First-principles data

DFT-r2SCAN run on orthorhombic WO3 (Pbcn, no. 60) (remark: doubtful) finished: directionally averaged hole effective mass (harmonic mean) = 1.949 m_0
DFT-PBEsol run on Cs2HI (P4/mbm, no. 127) finished: directionally averaged hole effective mass (harmonic mean) = 2.814 m_0